First-principles data

When Sn₄Au₃RhSr₂ (space group P4̄m2, No. 115) is calculated with r2SCAN meta-GGA, the field gradient Vzz (Sr) is 1.01 ×10²¹ V/m², the field gradient's asymmetry (Sr) is 0.89, the quadrupole coupling size (Sr) is 7.43 MHz, the highest NQR line (Sr) is 1.16 MHz and the field gradient's asymmetry (Rh) is 0.00.
We ran r2SCAN meta-GGA on SnPt₂SrSi (space group P4/nmm, No. 129) and found that its field gradient Vzz (Sr) is 3.32 ×10²¹ V/m², its field gradient's asymmetry (Sr) is 0.00, its quadrupole coupling size (Sr) is 24.5 MHz, its highest NQR line (Sr) is 4.08 MHz, its field gradient Vzz (Sn) is -13.9 ×10²¹ V/m² and its field gradient's asymmetry (Sn) is 0.00.
We ran r2SCAN meta-GGA on TiBaOF₄ (space group Pbcm, No. 57) and found that its field gradient Vzz (Ba) is -3.27 ×10²¹ V/m², its field gradient's asymmetry (Ba) is 0.58, its quadrupole coupling size (Ba) is 18.7 MHz, its highest NQR line (Ba) is 9.84 MHz, its field gradient Vzz (Ti) is 1.34 ×10²¹ V/m² and its field gradient's asymmetry (Ti) is 0.79.
We ran r2SCAN meta-GGA on PtPd₂Mo (space group I4/mmm, No. 139) and found that its field gradient Vzz (Mo) is 3.02 ×10²¹ V/m², its field gradient's asymmetry (Mo) is 0.00, its quadrupole coupling size (Mo) is 1.61 MHz, its highest NQR line (Mo) is 0.482 MHz, its field gradient Vzz (Pd) is 0.96 ×10²¹ V/m² and its field gradient's asymmetry (Pd) is 0.00.
When Ni₂Mg₃Y (space group C2/m, No. 12) is calculated with r2SCAN meta-GGA, the field gradient Vzz (Y) is -3.79 ×10²¹ V/m² and the field gradient's asymmetry (Y) is 0.76.
We ran r2SCAN meta-GGA on Zn2ZrF8 (space group C2/m) and found that its field gradient Vzz (Zn) is 3.50 ×10²¹ V/m², its field gradient's asymmetry (Zn) is 0.90, its quadrupole coupling size (Zn) is 10.3 MHz, its highest NQR line (Zn) is 2.78 MHz, its field gradient Vzz (Zr) is 8.84 ×10²¹ V/m² and its field gradient's asymmetry (Zr) is 0.07.
When C₂H₆BiN₉OS (space group P1̄, No. 2) is calculated with r2SCAN+rVV10, the field gradient Vzz (Bi) is -12.3 ×10²¹ V/m², the field gradient's asymmetry (Bi) is 0.65, the quadrupole coupling size (Bi) is 126 MHz, the highest NQR line (Bi) is 20.2 MHz, the field gradient Vzz (O) is 16.4 ×10²¹ V/m² and the field gradient's asymmetry (O) is 0.17.
When Ba6Mg2In (space group Fmmm) is calculated with r2SCAN meta-GGA, the field gradient Vzz (In) is -0.52 ×10²¹ V/m² and the quadrupole coupling size (In) is 9.73 MHz.
When PdLaF₆ (space group Fm3̄m, No. 225) is calculated with r2SCAN meta-GGA, the field gradient Vzz (La) is 9.96 ×10²¹ V/m², the field gradient's asymmetry (La) is 0.00, the quadrupole coupling size (La) is 49.6 MHz, the highest NQR line (La) is 10.6 MHz, the field gradient Vzz (F) is 19.3 ×10²¹ V/m² and the field gradient's asymmetry (F) is 0.00.
When AlGaCu₆Ba₂ (space group R3̄m, No. 166) is calculated with r2SCAN meta-GGA, the field gradient Vzz (Al) is 2.65 ×10²¹ V/m², the field gradient's asymmetry (Al) is 0.00, the quadrupole coupling size (Al) is 9.38 MHz and the highest NQR line (Al) is 2.81 MHz.
When FeCu2Zn8 (space group C2/m) is calculated with r2SCAN meta-GGA, the field gradient Vzz (Fe) is 1.12 ×10²¹ V/m², the field gradient's asymmetry (Fe) is 0.29, the field gradient Vzz (Cu) is 0.78 ×10²¹ V/m², the field gradient's asymmetry (Cu) is 0.53, the quadrupole coupling size (Cu) is 4.16 MHz and the highest NQR line (Cu) is 2.18 MHz.
When Y6As2PSe3 (space group C2/m) is calculated with r2SCAN meta-GGA, the field gradient Vzz (As) is 1.08 ×10²¹ V/m², the field gradient's asymmetry (As) is 0.35, the quadrupole coupling size (As) is 8.12 MHz, the highest NQR line (As) is 4.14 MHz, the field gradient Vzz (P) is 0.46 ×10²¹ V/m² and the field gradient's asymmetry (P) is 0.69.